Computed values

* Mg2RhGa3 in P63/mmc: DFT (r2SCAN) CIE 1976 lightness 81, color coordinate a* 1, b* 3, CIELAB chroma C* 3
* RhPdZnGa in F-43m: DFT (r2SCAN) CIE 1976 lightness 75, color coordinate a* -5, b* 8, CIELAB chroma C* 9
* ErCuPb in P63mc: DFT (r2SCAN) CIE 1976 lightness 80, color coordinate a* -1, b* 7, CIELAB chroma C* 7
* cubic ScCo4Al in F-43m, #216: DFT (r2SCAN) CIE 1976 lightness 80, color coordinate a* 5, b* 2, CIELAB chroma C* 5
* Mg3PdIn2 in Cmmm: DFT (r2SCAN) CIE 1976 lightness 92, color coordinate a* -1, b* 4, CIELAB chroma C* 4
* hexagonal Ti3Ir3Ge2Si in P-62m, #189: DFT (r2SCAN) CIE 1976 lightness 76, color coordinate a* 0.00, b* 2, CIELAB chroma C* 2
* tetragonal Ba2Cu3InGe4 in P-4m2, #115: DFT (r2SCAN) CIE 1976 lightness 73, color coordinate a* 2, b* -1, CIELAB chroma C* 2
* tetragonal YPd5Ga in P4/mmm, #123: DFT (r2SCAN) CIE 1976 lightness 78, color coordinate a* -1, b* -1, CIELAB chroma C* 2
* tetragonal ScHf2InC in P4/mmm, #123: DFT (r2SCAN) CIE 1976 lightness 75, color coordinate a* -2, b* -6, CIELAB chroma C* 7
* rhombohedral Sc2PS in R-3m, #166: DFT (r2SCAN) CIE 1976 lightness 57, color coordinate a* -2, b* -9, CIELAB chroma C* 9
* monoclinic Sr2Ag6ZnIn in C2/m, #12: DFT (r2SCAN) CIE 1976 lightness 89, color coordinate a* -2, b* 2, CIELAB chroma C* 3
* cubic Mg4In3Ga3 in I-43d, #220: DFT (r2SCAN) CIE 1976 lightness 93, color coordinate a* 0.00, b* 0.00, CIELAB chroma C* 0.00
* monoclinic NbAu8Al2 in C2/m, #12: DFT (r2SCAN) CIE 1976 lightness 83, color coordinate a* -1, b* 3, CIELAB chroma C* 3
* Fe7Zn in I4/mmm: DFT (r2SCAN) CIE 1976 lightness 77, color coordinate a* 2, b* 2, CIELAB chroma C* 3
* Ca2Pt5Au5 in Pmmm: DFT (r2SCAN) CIE 1976 lightness 81, color coordinate a* 0.00, b* 4, CIELAB chroma C* 4
* trigonal Sr3Fe2SnO9 in P-3m1, #164: r2SCAN+U CIE 1976 lightness 44, color coordinate a* 12, b* -15, CIELAB chroma C* 19
* tetragonal ScPd2Ag in P4/mmm, #123: DFT (r2SCAN) CIE 1976 lightness 82, color coordinate a* -1, b* -1, CIELAB chroma C* 2
* tetragonal ScPd2Cu in P4/mmm, #123: DFT (r2SCAN) CIE 1976 lightness 82, color coordinate a* 0.00, b* -3, CIELAB chroma C* 3
* Ba2CuZn2 in C2/m: DFT (r2SCAN) CIE 1976 lightness 84, color coordinate a* 0.00, b* 10, CIELAB chroma C* 10
* tetragonal Sc3PdAl2 in P4/mmm, #123: DFT (r2SCAN) CIE 1976 lightness 80, color coordinate a* -2, b* 7, CIELAB chroma C* 7
* Pd5Zn3 in Cmmm: DFT (r2SCAN) CIE 1976 lightness 82, color coordinate a* 1, b* 5, CIELAB chroma C* 5
* orthorhombic Hf2ZrPtAu2Al3 in Amm2, #38: DFT (r2SCAN) CIE 1976 lightness 76, color coordinate a* 0.00, b* 1, CIELAB chroma C* 1
* monoclinic YPtZn3 in P21/m, #11: DFT (r2SCAN) CIE 1976 lightness 83, color coordinate a* 0.00, b* 6, CIELAB chroma C* 6
* hexagonal Ti2PtP2 in P63/mmc, #194: DFT (r2SCAN) CIE 1976 lightness 76, color coordinate a* 4, b* 1, CIELAB chroma C* 4